Computed values

DFT-r2SCAN run on La4NbN5 (space group I4) finished: unit cell volume (20 atoms) = 337.4 Å³
r2SCAN+rVV10 run on BaPbRuGe2 (space group I4mm) finished: conventional cell volume = 235.6 Å³, number of atoms in the cell = 10, volume per atom = 23.56 Å³
DFT-r2SCAN run on Nd2(O2)3 (space group R-3c) finished: unit cell volume (hexagonal axes, Z = 6) = 625.0 Å³, volume per atom = 13.02 Å³
DFT-r2SCAN run on Mo12Ga2AlSi (space group Pmmm) finished: unit cell volume = 239.2 Å³, number of atoms in the cell = 16, volume per atom = 14.95 Å³
DFT-PBE run on rutile-type VF2 finished: unit cell volume (Z = 2) = 76.93 Å³
DFT-r2SCAN run on BaCuAl (space group P2_13) finished: conventional cell volume = 319.8 Å³, number of formula units Z = 4, volume per atom = 26.65 Å³
WC run on LiRhO2 (space group R-3m) finished: cell volume (hexagonal axes, Z = 3) = 141.5 Å³
r2SCAN+U run on Ag2NiPdO4 (space group P2/m) finished: volume of the conventional unit cell (Z = 1) = 99.68 Å³, volume per atom = 12.46 Å³
DFT-r2SCAN run on SrCu2ZnGa (space group Imm2) finished: unit cell volume = 187.6 Å³, number of atoms in the cell = 10
DFT (LDA) run on AlB (space group R-3m) finished: volume of the unit cell (hexagonal axes) = 124.1 Å³, number of atoms in the cell = 12, volume per atom = 10.35 Å³
DFT-r2SCAN run on In5Ga2Sn2 (space group C2/m) finished: unit-cell volume (18 atoms) = 470.0 Å³, volume per atom = 26.11 Å³
r2SCAN+D4 run on Li7I8 (space group C2) finished: cell volume V = 2004 Å³, number of atoms in the cell = 60
DFT-r2SCAN run on La2Zr2O7 (space group C2/m) finished: volume of the unit cell = 401.1 Å³, number of atoms in the cell = 22
DFT-r2SCAN run on Sm3Ru2GaGe2 (space group Cmcm) finished: volume of the unit cell = 680.3 Å³, number of formula units Z = 4, volume per atom = 21.26 Å³
DFT-PBEsol run on Cu3Si (space group P63/mmc) finished: unit-cell volume (8 atoms) = 92.44 Å³
GFN1-xTB (tight binding) run on ordered Sn0.625Si0.375 (space group P-43m) finished: volume of the unit cell = 231.4 Å³, number of atoms in the cell = 8